DFT results

Within r2SCAN meta-GGA, cubic TiFeCo₂ (Fm3̄m, #225) is found to have a bulk modulus of 180 GPa.
Within r2SCAN + SOC, triclinic C₁₄H₁₅N₃OS₂ (P1̄, #2) is found to have a valence spin splitting of 0.00 meV, a valence spin splitting coefficient α of 0.00 eV Å, a conduction spin splitting of 0.00 meV and a conduction spin splitting coefficient α of 0.00 eV Å.
TlPbBr3 (Pnma) was studied in TASK, where its calculated smallest direct gap equals 4.330 eV.
monoclinic NaBiO₂ (C2/c, #15) was studied in r2SCAN meta-GGA, where its bulk over shear modulus equals 1.93, its longitudinal sound speed equals 3.38 km/s, its transverse sound speed equals 1.87 km/s, its mean sound speed equals 2.08 km/s, its Debye temperature equals 249 K and its minimum lattice thermal conductivity equals 0.64 W/(m K).
Ce5Y2O13 (R3m) was studied in r2SCAN + SOC, where its valence spin splitting equals 29 meV and its conduction spin splitting equals 3 meV.
A slab model of the (100) surface of ZrTiAg (thickness of about 9 Å, with substitution of the outermost Ag by Li) was studied in DFT-LDA, where its magnetic moment equals 0.14 μB/atom.
monoclinic ordered Ta₅Mo₀.₅W₀.₅ (C2/m, #12) ((001) in-plane biaxial strain of -1.5%) was studied in PET-MAD-S 1.6 (machine-learned potential), where its energy relative to the unstrained cell equals 5.238 meV/atom and its mean in-plane stress, positive in tension equals -3.181 GPa.
Within HSE06 hybrid DFT, tetragonal La₂Ni₄InAs₃ (P4̄m2, #115) is found to have a calculated band gap of 0.00 eV.
Within r2SCAN+rVV10, amorphous Ge23Sb23Se54 (remark: a learned potential made the glass) is found to have a density of 4.94 g/cm³.
Pm-3m NdB6(111) on Pmc21 ScAlN2(100) [wurtzite (11-20)] was studied in r2SCAN+rVV10 (remark: this method failed a lab check: work of separation), where its work of separation equals 1.82 J/m².
Within r2SCAN meta-GGA, KScO2 (R-3m) is found to have a gap slope with pressure of 4.8 meV/GPa, a calculated gap slope with log volume of -0.52 eV, a calculated least direct gap slope with log volume of -0.57 eV and a hydrostatic bulk modulus of 109 GPa.
Within r2SCAN meta-GGA, triclinic Na₂TiV₂Se₆ (P1̄, #2) is found to have an electron density of states mass of 3.5 m_e, an effective density of conduction states at 300 K of 1.6e+20 per cm³, a distance to the next conduction band of its spin of 0.00 eV, a distance to the conduction bottom of the other spin of 0.47 eV, a hole mass of 1.6 m_e and a hole density of states mass of 2.0 m_e.
orthorhombic Cr₂TaMoC₄ (Pmm2, #25) (ordered Pmm2 structure with 44% unlike-atom pairs) was studied in r2SCAN meta-GGA, where its density of states within about 0.4 eV of the Fermi level equals 0.475 states/eV per atom.
monoclinic Sr₃Ag₂Si₄ (C2/m, #12) was studied in r2SCAN meta-GGA, where its shear modulus equals 36.9 GPa, its Young's modulus equals 91.6 GPa, its Poisson ratio equals 0.24, its density equals 4.47 g/cm³, its hydrostatic bulk modulus equals 57.4 GPa and its universal anisotropy index equals 0.35.
Within HSE06 hybrid DFT, Cs2CoSeSF (Cm) (+2% uniaxial strain along [11-20], other dimensions held) is found to have a calculated band gap of 1.91 eV.
orthorhombic BaAu₂SiSe₄ (C222₁, #20) was studied in r2SCAN+rVV10, where its volume equals 26.6 Å³/atom.